Calculated properties

Ni2SrB2C in I4/mmm / r²SCAN / elastic constant (C11): 239 GPa / elastic constant (C12): 107 GPa / elastic constant (C13): 104 GPa / elastic constant (C33): 250 GPa / elastic constant (C44): 65.1 GPa / elastic constant (C66): 97.7 GPa
intermetallic La2MgPt3Zn4 in P-4m2 / r²SCAN / elastic constant (C11): 120 GPa / elastic constant (C12): 82.6 GPa / elastic constant (C13): 85.1 GPa / elastic constant (C33): 140 GPa / elastic constant (C44): 38.7 GPa / elastic constant (C66): 22.6 GPa
Be4Si2O9H2 in Cmc21 / r²SCAN / elastic constant (C44): 95.8 GPa / elastic constant (C55): 59.3 GPa / elastic constant (C66): 64.8 GPa
chromium titanium telluride CrTi3Te6 in R-3 / r²SCAN / elastic constant (C15): 4.3 GPa
Ba2ZnSc(BO3)3 in P-1 / r²SCAN / elastic constant (C24): -0.7 GPa / elastic constant (C25): 6.4 GPa / elastic constant (C26): 33.2 GPa / elastic constant (C34): 17.3 GPa / elastic constant (C35): 18.4 GPa / elastic constant (C36): 12.5 GPa
lanthanum cobalt carbide La4Co3C5 in C2/m / r²SCAN / elastic constant (C44): 21.7 GPa / elastic constant (C55): 54.5 GPa / elastic constant (C66): 19.0 GPa / elastic constant (C15): -16.4 GPa / elastic constant (C25): 11.6 GPa / elastic constant (C35): 4.8 GPa
Mg2CoN2 in C2/m / r²SCAN / elastic constant (C44): 39.3 GPa / elastic constant (C55): 67.3 GPa / elastic constant (C66): 72.0 GPa / elastic constant (C15): 31.4 GPa / elastic constant (C25): -9.8 GPa / elastic constant (C35): 36.5 GPa
TlCl in Cmcm / r2SCAN+rVV10 / elastic constant (C11): 32.6 GPa / elastic constant (C12): 11.9 GPa / elastic constant (C13): 26.5 GPa / elastic constant (C22): 39.5 GPa / elastic constant (C23): 20.2 GPa / elastic constant (C33): 37.9 GPa
Li2PdO2 in Immm / r²SCAN / elastic constant (C11): 264 GPa / elastic constant (C12): 43.8 GPa / elastic constant (C13): 88.5 GPa / elastic constant (C22): 146 GPa / elastic constant (C23): 56.9 GPa / elastic constant (C33): 164 GPa
cesium titanium chloride CsTi2Cl7 in P21/m / r2SCAN+U+rVV10 / elastic constant (C11): 26.0 GPa / elastic constant (C12): 9.1 GPa / elastic constant (C13): 11.0 GPa / elastic constant (C22): 48.2 GPa / elastic constant (C23): 9.2 GPa / elastic constant (C33): 28.3 GPa
strontium titanium molybdenum oxide Sr6Ti3MoO14 in Pmm2 / r2SCAN+U / elastic constant (C44): 78.2 GPa / elastic constant (C55): 77.6 GPa / elastic constant (C66): 91.3 GPa
titanium chromium boride Ti3CrB4 in Pmmm / r²SCAN / elastic constant (C11): 564 GPa / elastic constant (C12): 95.1 GPa / elastic constant (C13): 58.6 GPa / elastic constant (C22): 404 GPa / elastic constant (C23): 90.5 GPa / elastic constant (C33): 496 GPa
Mg2TiRh4In in P4/mmm / r²SCAN / elastic constant (C11): 280 GPa / elastic constant (C12): 99.1 GPa / elastic constant (C13): 118 GPa / elastic constant (C33): 256 GPa / elastic constant (C44): 88.1 GPa / elastic constant (C66): 80.9 GPa
magnesium platinum germanide Mg2PtGe in P21/m / r²SCAN / elastic constant (C11): 147 GPa / elastic constant (C12): 71.7 GPa / elastic constant (C13): 54.8 GPa / elastic constant (C22): 160 GPa / elastic constant (C23): 41.8 GPa / elastic constant (C33): 112 GPa
intermetallic Sc8Ru2Ga in Imm2 / r²SCAN / elastic constant (C11): 112 GPa / elastic constant (C12): 62.9 GPa / elastic constant (C13): 67.8 GPa / elastic constant (C22): 129 GPa / elastic constant (C23): 64.1 GPa / elastic constant (C33): 130 GPa
NaVOF4·H2O in Pna21 / r²SCAN / elastic constant (C11): 39.2 GPa / elastic constant (C12): 11.7 GPa / elastic constant (C13): 17.1 GPa / elastic constant (C22): 24.5 GPa / elastic constant (C23): 14.5 GPa / elastic constant (C33): 44.8 GPa
ZrTeSeS in P21/m / r2SCAN+rVV10 / elastic constant (C44): 19.0 GPa / elastic constant (C55): 12.0 GPa / elastic constant (C66): 25.2 GPa / elastic constant (C15): 4.5 GPa / elastic constant (C35): -3.4 GPa
Ba8Bi4H2O in I4/mmm / r2SCAN+rVV10 / elastic constant (C11): 66.8 GPa / elastic constant (C12): 20.0 GPa / elastic constant (C13): 16.5 GPa / elastic constant (C33): 69.5 GPa / elastic constant (C44): 16.8 GPa / elastic constant (C66): 26.6 GPa
Ag4TeO5 in I4/m / r²SCAN / elastic constant (C11): 116 GPa / elastic constant (C12): 58.5 GPa / elastic constant (C13): 76.5 GPa / elastic constant (C33): 231 GPa / elastic constant (C44): 29.0 GPa / elastic constant (C66): 31.8 GPa
NH4PO2N2H4 in P21/c / r2SCAN+rVV10 / elastic constant (C11): 58.9 GPa / elastic constant (C12): 29.9 GPa / elastic constant (C13): 26.3 GPa / elastic constant (C22): 39.5 GPa / elastic constant (C23): 14.3 GPa / elastic constant (C33): 30.5 GPa
Sc4GeSe3 in I4/mmm / r²SCAN / elastic constant (C11): 206 GPa / elastic constant (C12): 30.1 GPa / elastic constant (C13): 30.1 GPa / elastic constant (C33): 177 GPa / elastic constant (C44): 42.0 GPa / elastic constant (C66): 43.5 GPa
La2AgSi3 in Fmmm / r²SCAN / elastic constant (C44): 58.4 GPa / elastic constant (C55): 68.0 GPa / elastic constant (C66): 57.0 GPa
RhHf3S6 in R-3 / r²SCAN / elastic constant (C11): 150 GPa / elastic constant (C12): 35.3 GPa / elastic constant (C13): 38.7 GPa / elastic constant (C33): 116 GPa / elastic constant (C44): 38.3 GPa / elastic constant (C14): -0.4 GPa
ScGaO3 in P63cm / r²SCAN / elastic constant (C11): 295 GPa / elastic constant (C12): 149 GPa / elastic constant (C13): 142 GPa / elastic constant (C33): 324 GPa / elastic constant (C44): 119 GPa
PbCdF6 in R-3 / r²SCAN / elastic constant (C11): 29.4 GPa / elastic constant (C12): 2.2 GPa / elastic constant (C13): 20.1 GPa / elastic constant (C33): 51.9 GPa / elastic constant (C44): 27.7 GPa / elastic constant (C14): -12.1 GPa
MgCdS2 in Cm / r²SCAN / elastic constant (C46): 6.9 GPa
intermetallic Pd5Pt5Zn2 in C2/m / r²SCAN / elastic constant (C11): 262 GPa / elastic constant (C12): 183 GPa / elastic constant (C13): 193 GPa / elastic constant (C22): 259 GPa / elastic constant (C23): 182 GPa / elastic constant (C33): 258 GPa
C12H9BrClN3O3 in Cc / r2SCAN+rVV10 / elastic constant (C11): 31.6 GPa / elastic constant (C12): 6.4 GPa / elastic constant (C13): 9.6 GPa / elastic constant (C22): 23.4 GPa / elastic constant (C23): 12.3 GPa / elastic constant (C33): 20.7 GPa
iron scandium indium oxide FeScIn2O6 in R3 / r2SCAN+U / elastic constant (C11): 319 GPa / elastic constant (C12): 161 GPa / elastic constant (C13): 122 GPa / elastic constant (C33): 247 GPa / elastic constant (C44): 75.8 GPa / elastic constant (C14): 9.2 GPa
Dy3Co2Ge4 in C2/m / r²SCAN / elastic constant (C11): 158 GPa / elastic constant (C12): 86.2 GPa / elastic constant (C13): 42.6 GPa / elastic constant (C22): 191 GPa / elastic constant (C23): 41.1 GPa / elastic constant (C33): 214 GPa
lanthanum molybdenum nitride LaMoN3 in R3c / r²SCAN / elastic constant (C11): 292 GPa / elastic constant (C12): 144 GPa / elastic constant (C13): 76.4 GPa / elastic constant (C33): 219 GPa / elastic constant (C44): 38.9 GPa / elastic constant (C14): 35.5 GPa
TaNbO5 in Pnma / r²SCAN / elastic constant (C11): 170 GPa / elastic constant (C12): 78.2 GPa / elastic constant (C13): 78.3 GPa / elastic constant (C22): 188 GPa / elastic constant (C23): 88.1 GPa / elastic constant (C33): 142 GPa